Fe3MnN (Pm-3m)
functional: PET-OMat-S (machine-learned potential)
cell volume V: 53.59 Å³
number of formula units Z: 1
volume per atom: 10.72 Å³

ordered In2S1.5Te1.5 (C2/m)
functional: rVV10
volume of the unit cell: 573.9 Å³
number of atoms in the cell: 20
volume per atom: 28.69 Å³

Hf2S4Se2Ti (P-3m1)
functional: vdW-DF3-opt1
conventional cell volume (Z = 1): 195.3 Å³

Y2SiBr2 (R-3m)
functional: rVV10
unit cell volume (hexagonal axes): 430.5 Å³
number of formula units Z: 3
volume per atom: 28.70 Å³

LiBi3 (P4/mmm)
functional: r2SCAN+rVV10
conventional cell volume (4 atoms): 114.4 Å³

SiC (Iba2)
functional: HSE06
unit cell volume: 344.6 Å³
number of atoms in the cell: 32

Ca3CdO4 (Pm-3m)
functional: HSE06
cell volume V (8 atoms): 108.6 Å³

NiV5 (Cmmm)
functional: SevenNet-l3i5 (machine-learned potential)
cell volume (12 atoms): 157.5 Å³

Lu3Zn2F13 (C2/m)
functional: PBE
volume of the unit cell: 779.4 Å³
number of formula units Z: 2
volume per atom: 21.65 Å³

AgAl (Pmma)
functional: SOGGA
unit cell volume (Z = 2): 63.72 Å³

Hg2Mg2S7Zn3 (Cm)
functional: r²SCAN
volume of the conventional unit cell (Z = 2): 618.8 Å³

Cu3Au-type HfRh3
functional: optB88-vdW
cell volume V: 61.16 Å³
number of formula units Z: 1

LiMgSn (F-43m)
functional: PET-OMat-S (machine-learned potential)
cell volume V: 262.6 Å³
number of formula units Z: 4

ω-Zr (P6/mmm)
functional: PET-OMat-S (machine-learned potential)
cell volume: 69.50 Å³
number of atoms in the cell: 3

Ga7Zr (Fm-3m)
functional: PBEsol
unit-cell volume (Z = 4): 554.0 Å³
volume per atom: 17.31 Å³

InNiSb (F-43m)
functional: r²SCAN
unit cell volume (12 atoms): 240.4 Å³

LaPd5 (P6/mmm)
functional: r²SCAN
cell volume V (Z = 1): 110.5 Å³

ZrPd (Cmcm)
functional: revPBE+D3
volume of the conventional unit cell: 144.3 Å³
number of formula units Z: 4
volume per atom: 18.04 Å³

apatite-type CuO13Sr5V3 (P63/m)
functional: r²SCAN
unit cell volume: 656.9 Å³
number of formula units Z: 2

As2Co4O11 (P-1)
functional: r2SCAN+U
unit cell volume (Z = 1): 177.0 Å³
volume per atom: 10.41 Å³

CsCl-type AgLi
functional: MACE-MPA-0 (machine-learned potential)
conventional cell volume (2 atoms): 32.18 Å³

Fe8Si4Y (I4/mmm)
functional: r²SCAN
unit-cell volume (26 atoms): 332.8 Å³

vacancy-ordered double perovskite Cl6Cs2Ti
functional: PET-OMat-S (machine-learned potential)
unit cell volume: 1184 Å³
number of formula units Z: 4

SrTe (P63/mmc)
functional: r²SCAN
conventional cell volume (Z = 2): 152.6 Å³